Computed values

Task: estimate the PET-MAD-S 1.6 (machine-learned potential) result for Hg2Zn4TeSSe4 [C2] (+2.4% shear strain between [100] and [010]).
Answer: lowest zone-center optical phonon frequency (negative if imaginary) 26.62 cm⁻¹

Task: estimate the GGA-PBEsol result for Y₂SiMoO₈ [I4̄] (+2.4% biaxial strain in the (001) plane).
Answer: lowest zone-center optical phonon frequency (negative if imaginary) 105.0 cm⁻¹, average electronic part of the relative permittivity 4.757, zero-frequency electronic refractive index (directional average) 2.181 and refractive index difference n_e − n_o -0.100

Task: estimate the GGA-PBEsol result for zincblende beryllium selenide [F4̄3m] (+4.5% shear strain between [001] and [110]).
Answer: lowest zone-center optical phonon frequency (negative if imaginary) 495.1 cm⁻¹, Tr(κ_L)/3 at room temperature 102.3 W/m-K and isotropic average of the lattice thermal conductivity tensor at room temperature in the absence of isotopic disorder 236.7 W/m-K

Task: estimate the r²SCAN result for YScIn2N4 [I4/mmm] (at 4 GPa).
Answer: lowest zone-center optical phonon frequency (negative if imaginary) 119.5 cm⁻¹